Computed values

* Ba<sub>4</sub>Mn<sub>3</sub>PuO<sub>12</sub> (space group C2/m): r²SCAN+U energy above hull 0.0 meV/atom, density 6.84 g/cm³, formation energy with spin-orbit coupling -2.795 eV/atom
* Pd<sub>2</sub>AgGa (space group P4/mmm): r²SCAN elastic constant (C11) 198 GPa, elastic constant (C12) 109 GPa, elastic constant (C13) 129 GPa, elastic constant (C33) 174 GPa, elastic constant (C44) 67.7 GPa, elastic constant (C66) 44.4 GPa
* Ti<sub>3</sub>FePd<sub>2</sub>Al<sub>3</sub> (space group P-62m): r²SCAN volume 15.0 Å³ per atom
* Ti<sub>4</sub>NiBi<sub>2</sub> (space group I4/mcm): r²SCAN states at the Fermi level 0.41 per eV per atom
* NiAl(110) bonded to GeO<sub>2</sub>(0001) (quartz type): r²SCAN+rVV10 with HSE06 band edges electron barrier 0.50 eV
* tetragonal Lu<sub>2</sub>Ge<sub>2</sub>O<sub>7</sub>: r²SCAN (remark: signs depend on the cell's orientation) ions' part of the Pockels coefficient (r41) 0.08 pm/V
* Zr<sub>8</sub>FeCoZn<sub>2</sub> (space group I4/mmm): PBEsol+DMFT largest lasting moment of a d shell in the paramagnet 0.582 μB, largest instantaneous moment of a d shell 1.772 μB, mass enhancement of the quasiparticles 1.483
* Nb<sub>5</sub>MoC<sub>3</sub>N<sub>3</sub> (space group P3m1): TPSS volume 10.8 Å³ per atom
* MgAl<sub>2</sub>Te<sub>4</sub> (space group P-42m): r²SCAN+rVV10 electrons per atom (filled shells, Al 3p) 1.8, electrons per atom (filled shells, Te 5s) 1.7, band centre from the valence band top (filled shells, Te 5s) -10.69 eV, electrons per atom (filled shells, Te 5p) 4.6, band centre from the valence band top (filled shells, Te 5p) -2.05 eV
* CaGa<sub>2</sub> (space group P6<sub>3</sub>/mmc): r²SCAN resistivity at 300 K 31.0 μΩ cm
* NiCr<sub>5</sub>S<sub>8</sub> (space group P2/m), at 300 kelvin: r²SCAN (remark: metallic, and in good metals electrons carry most of the heat; the lattice part leaves out scattering by electrons, so may be too high) lattice thermal conductivity within one 100 nm grain (a) 3.3 W/(m K), lattice thermal conductivity within one 100 nm grain (b) 5.3 W/(m K), lattice thermal conductivity within one 100 nm grain (c) 2.4 W/(m K)
* Ta<sub>2</sub>VRh (space group P4<sub>2</sub>/mmc), Sc on the Ta site (Sc<sub>Ta</sub>), 1 in every 16 substituted: r²SCAN+SOC density of states within about 0.4 eV of the Fermi level 0.756 states/eV per atom